{"formula": "AcBaO2I", "sg": "I4mm, #107", "xc": "optB86b-vdW", "conventional cell volume [Å³]": 265.3, "number of atoms in the cell": 10, "volume per atom [Å³]": 26.53}
{"formula": "Mg2Ni3Be", "sg": "R-3m", "xc": "r²SCAN", "volume of the unit cell (hexagonal axes) [Å³]": 221.0, "number of atoms in the cell": 18}
{"formula": "Co5Pd", "sg": "P-6m2, #187", "xc": "AM05", "conventional cell volume [Å³]": 66.93, "number of formula units Z": 1}
{"formula": "CuKS", "sg": "P6_3/mmc, #194", "xc": "DFT-LDA", "cell volume V (6 atoms) [Å³]": 119.5}
{"formula": "Hf3TiSi2C6", "sg": "P31m", "xc": "DFT-LDA", "cell volume V (12 atoms) [Å³]": 152.6}
{"formula": "Ca6Zr7TiB14O42", "sg": "R-3, #148", "xc": "r²SCAN", "unit cell volume (hexagonal axes) [Å³]": 2352, "number of formula units Z": 3}
{"formula": "Ni3CuRhTa", "sg": "R3m, #160", "xc": "HSE", "volume of the unit cell (hexagonal axes) [Å³]": 217.0, "number of atoms in the cell": 18}
{"formula": "Ga4BP4Sb", "sg": "R3m", "xc": "GGA-PBEsol", "unit cell volume (hexagonal axes, 30 atoms) [Å³]": 594.2}